Li₃PO₄(010)–Bi(0001) interface by r²SCAN+rVV10 (remark: this method failed a lab check: a work of adhesion's change between two substrates) => work of separation 0.25 J/m², work of adhesion (at most twice the metal's surface energy) 0.25 J/m², contact angle 100 degrees